cubic SZn, ε_[110] = +1%, uniaxial; PBE+D4+U; conduction-band effective mass: 0.19 mₑ [experiment: unstrained SZn (zincblende, F-43m): electron mass = 0.34 m_e (average mass at zone centre)]
ordered Hf₀.₅Ti₀.₅Se₂ in P2/m; r²SCAN+rVV10; density ρ: 6.34 g/cm3; formation energy ΔEcp relative to the most competing phases: 15 meV/atom; E_coh: 5.14 eV/atom
CuGaSe₄Sn in I-4; DFT (r2SCAN); conduction-band effective mass: 0.16 mₑ
VMoC in I-4m2; DFT (PBEsol); lowest zone-center optical phonon frequency (negative if imaginary): 155.8 cm-1; ab-plane electron-phonon resistivity at 300 K: 33.52 μΩ-cm; c-axis resistivity due to electron-phonon scattering at 300 K: 115.6 μΩ-cm; total EPC strength λ: 0.552; mean free path of electrons at 300 K: 2.891 nm
Ti2GaC MAX phase in P63/mmc; DFT (r2SCAN); ab-plane electron-phonon resistivity at 300 K: 10.57 μΩ-cm; c-axis resistivity due to electron-phonon scattering at 300 K: 47.64 μΩ-cm; total EPC strength λ: 0.184; mean free path of electrons at 300 K: 12.07 nm
Tl3AsTe3 in R3m; r²SCAN+rVV10; density ρ: 7.58 g/cm3; formation energy ΔEcp relative to the most competing phases: 20 meV/atom; E_coh: 2.74 eV/atom
Ag₃As₂Na₂Rb in R-3m; r²SCAN+rVV10 with independent particles and r²SCAN+rVV10's gap, where absorption reaches 1 per μm; absorption onset (α = 1 μm⁻¹): 0.79 eV
CoF₄ in I-43m; DFT (r2SCAN); calculated band gap Eg: 2.1 eV
BSn₂Ti₆ in P-62m; DFT (r2SCAN); volume: 17 Å³/atom
Ge₄MoNb in P4/mmm; DFT (r2SCAN); volume: 16 Å³/atom
Ag2InGa in P4/mmm, on the lattice of Ag2InSn; r²SCAN+rVV10+SOC; near-Fermi-level density of states (DOS, window half-width ≈ 0.2 eV): 0.341 states/eV per atom; ⟨vF⟩: 11.71 10⁵ m/s
B₂PSb in R3m, +3% biaxial strain parallel to (0001); LAK; lowest zone-center optical phonon frequency (negative if imaginary): 163.8 cm-1